Computed values

When TiPdSi2 [Pmc2_1] is calculated with DFT (PBEsol), the volume of the conventional unit cell is 115.7 Å³ and the number of atoms in the cell is 8. When Hf3TiC2N2 [P4/mmm] is calculated with r2SCAN meta-GGA, the conventional cell volume is 92.32 Å³, the number of formula units Z is 1 and the volume per atom is 11.54 Å³. We ran DFT (PBEsol) on Ag2Al2SeS3 [C2/m] and found that its cell volume is 918.2 Å³ and its number of atoms in the cell is 32. When Ru2O5 [C2/m] is calculated with MACE-MPA-0 (machine-learned potential), the volume of the conventional unit cell is 187.0 Å³ and the number of formula units Z is 2. When Ir2SbAsS2 [P21] is calculated with PET-OMAD-S+D3(BJ) (machine-learned potential), the unit cell volume (12 atoms) is 200.7 Å³. When Ca2ZnN2 [I4/mmm] is calculated with DFT (PBE), the unit-cell volume is 162.7 Å³, the number of formula units Z is 2 and the volume per atom is 16.27 Å³. When W2ReS6O3 [Cmmm] is calculated with DFT (PBE), the cell volume (Z = 2) is 541.2 Å³. When praseodymium(III) oxide (Pr2O3) [P6_3/mmc] is calculated with r2SCAN meta-GGA, the unit cell volume is 163.4 Å³, the number of atoms in the cell is 10 and the volume per atom is 16.34 Å³. When Li11Nb4O16 [Cm] is calculated with r2SCAN meta-GGA, the unit cell volume is 602.0 Å³ and the number of atoms in the cell is 62. When MnPd3Pt2 [C2] is calculated with DFT (PBEsol) (remark: not the ground state), the cell volume is 174.4 Å³ and the number of atoms in the cell is 12. We ran r²SCAN+rVV10 on K2AgVSe4 [Fddd] and found that its volume of the unit cell is 1792 Å³ and its number of atoms in the cell is 64. We ran r2SCAN meta-GGA on Cd3BeO4 [Pmn2_1] and found that its cell volume is 210.7 Å³, its number of atoms in the cell is 16 and its volume per atom is 13.17 Å³. When W4Mo3 [I4/mmm] is calculated with PET-MAD-S 1.6 (machine-learned potential), the conventional cell volume (Z = 2) is 222.5 Å³. When SnPtS2Se2 [P3m1] is calculated with PBE+D3(BJ), the volume of the unit cell is 131.6 Å³, the number of atoms in the cell is 6 and the volume per atom is 21.94 Å³. We ran r²SCANh on (NH4)6Sb4(SO4)3F12 [P3] and found that its unit cell volume is 1876 Å³ and its number of formula units Z is 3. We ran r²SCAN+D3(BJ)-ATM on BiTaBr8 [P2/m] and found that its cell volume is 324.6 Å³ and its number of atoms in the cell is 10. When BiAl2SbO6 [Pcc2] is calculated with r²SCAN+rVV10, the unit cell volume (20 atoms) is 256.6 Å³. We ran DFT (PBEsol) on TaSiC2 [P6_3mc] and found that its unit cell volume (8 atoms) is 97.60 Å³. When Hf2Mn12P7 [P-6] is calculated with r2SCAN meta-GGA, the unit-cell volume is 269.6 Å³ and the number of atoms in the cell is 21. When Ta2CoSi2 [C2/m] is calculated with r²SCAN+rVV10, the unit-cell volume is 276.8 Å³ and the number of formula units Z is 4. When Sc3GeTe2 [Immm] is calculated with r2SCAN meta-GGA, the unit cell volume (12 atoms) is 289.1 Å³. When CsAlTe2 [Ama2] is calculated with HSE06 hybrid DFT, the volume of the unit cell is 768.1 Å³ and the number of atoms in the cell is 16. We ran DFT (PBEsol) on zirconium monoboride (ZrB) [Cmcm] and found that its unit cell volume is 105.6 Å³ and its number of formula units Z is 4. We ran DFT (PBEsol) on KVCl6 [Imm2] and found that its cell volume (Z = 2) is 439.2 Å³ and its volume per atom is 27.45 Å³.